At the r²SCAN level, LaLiO2 (P21/c) shows a total spin moment per formula unit of 0.00 μB.

At the r²SCAN level, NiZr2Sb (P21/m) shows a total spin moment per formula unit of 0.00 μB.

According to r2SCAN+rVV10, thallium monotelluride (TlTe) (P-3m1) has a total spin moment per formula unit of 0.00 μB.

According to MGGAC, Pd3NiCo2 (P3m1) (remark: another spin order may be lower) has a total spin moment per formula unit of 5.66 μB.